First-principles data

| Crystal | Space group | Functional | Remark | Result |
|---|---|---|---|---|
| FrNiO2 | C2/m, no. 12 | r²SCAN+U | - | magnetic moment per atom 0.00 μB per atom |
| LaYFe10 | Pmmm, no. 47 | r²SCAN | - | La 5d orbital occupancy per atom 2.6; occupied La 5d band center relative to the Fermi level -2.34 eV; La 4f orbital occupancy per atom 0.2; occupied La 4f band center relative to the Fermi level -1.59 eV; Y 4d orbital occupancy per atom 2.3; occupied Y 4d band center relative to the Fermi level -2.25 eV |
| Au2SnCuIn2 | C2, no. 5 | GGA-PBEsol | - | mean atomic volume 19.9 A^3/atom |
| C(0001) [P6_3/mmc]/AgInTe2(110) [I-42d] interface | - | r²SCAN+rVV10 | this method failed a lab check: work of separation | work of separation (WoS) 0.20 J/m^2 |
| RhTe5 | Cmmm, no. 65 | r²SCAN+rVV10 | - | N(E_F) with SOC 0.38 per eV per atom |
| Bi2Se3(0001) [R-3m]/As2Te3(001) [C2/m] heterojunction | - | r²SCAN+rVV10 with HSE06 band edges | - | valence-band edge of Bi2Se3 above that of As2Te3 -0.912 eV; conduction-band edge of Bi2Se3 above that of As2Te3 -1.36 eV |
| melt-quenched amorphous 40.2In2O3-48.5SnO2-11.4Al2O3 (mol%) | - | r²SCAN | a learned potential made the glass | low-frequency dielectric constant 14.409 |
| Pr5Ru2O12 | C2/m, no. 12 | r²SCAN | - | shear modulus G 62.6 GPa; E-modulus 165 GPa; Poisson coefficient 0.32; ρ 6.44 g/cm3; bulk modulus B 151 GPa; universal elastic anisotropy (A_U) 0.16 |